Within r2SCAN+rVV10, a film of tetragonal copper dialuminide (110) on monoclinic Ag2SiS3(10-1) (remark: this method failed a lab check: work of separation) is found to have a work of separation of 1.14 J/m².
AgY2Zn16 (0001) [No. 160] was studied in r2SCAN meta-GGA, where its surface energy equals 1.15 J/m².
Within r2SCAN meta-GGA, BaPbCoGe2 [I4mm] (on the lattice of BaPbRhGe2) is found to have a computed band gap of 0.00 eV.
Within DFT (PBEsol), Al2AsIn4PSb4 [No. 5] is found to have a longitudinal speed of sound in a polycrystal of 4.047 km/s, a transverse speed of sound in a polycrystal of 2.190 km/s and an elastic Debye temperature of 234.6 K.